Q: What does optB88-vdW give for TaMo (Pm-3m)?
A: The unit cell volume (Z = 1) is 33.57 Å³.

Task: estimate the r²SCAN result for Fr$_2$Te$_3$ (Cmc2$_1$).
Answer: unit cell volume 984.3 Å³ and number of atoms in the cell 20

Q: What does GGA-PBE give for LiInI$_4$ (C2)?
A: The unit cell volume is 2489 Å³ and the number of atoms in the cell is 36.

Q: What does GGA-PBEsol give for Sc$_4$Zr$_2$Bi$_2$ON (I4/mmm)?
A: The conventional cell volume (20 atoms) is 356.2 Å³ and the volume per atom is 17.81 Å³.

Q: What does PBE+D3(BJ) give for InAlPAs (P3m1)?
A: The unit cell volume is 96.15 Å³ and the number of atoms in the cell is 4.

Q: What does PET-OMat-S (machine-learned potential) give for CoNi3Ge2 (P4mm)?
A: The volume of the conventional unit cell is 73.90 Å³, the number of atoms in the cell is 6 and the volume per atom is 12.32 Å³.

Q: What does GGA-PBEsol give for SrCa$_4$Se$_3$ (I4mm)?
A: The unit cell volume is 496.8 Å³, the number of formula units Z is 2 and the volume per atom is 31.05 Å³.

Q: What does r²SCAN give for TiNb$_3$Cr$_8$ (P3m1)?
A: The volume of the unit cell is 164.2 Å³ and the number of atoms in the cell is 12.

Q: What does r²SCAN give for W$_4$MoC$_5$ (P-6m2)?
A: The unit-cell volume is 104.0 Å³ and the number of atoms in the cell is 10.

Task: estimate the vdW-DF2 result for MoSeTe (P-6m2).
Answer: unit cell volume (6 atoms) 162.5 Å³ and volume per atom 27.08 Å³

Q: What does r²SCAN+U give for RbFe$_2$O$_4$ (P6$_3$22)?
A: The unit cell volume (14 atoms) is 241.6 Å³.

Task: estimate the r²SCAN result for Ag$_3$SO$_4$F (P-43m).
Answer: cell volume 124.2 Å³, number of formula units Z 1 and volume per atom 13.80 Å³

Task: estimate the r²SCAN+rVV10 result for PbNb6Te8 (P-3).
Answer: volume of the conventional unit cell (15 atoms) 363.6 Å³

Q: What does MACE-MPA-0+D3(BJ) (machine-learned potential) give for Mg$_7$ZnO$_8$ (P2/m)?
A: The unit cell volume is 150.4 Å³ and the number of atoms in the cell is 16.

Task: estimate the r²SCAN result for La$_3$Ni$_2$Pd$_2$Zn$_4$ (Immm).
Answer: volume of the conventional unit cell (22 atoms) 427.0 Å³ and volume per atom 19.41 Å³

Task: estimate the GGA-PBEsol result for GaAl$_3$P$_3$Sb (P3m1).
Answer: unit cell volume (8 atoms) 178.7 Å³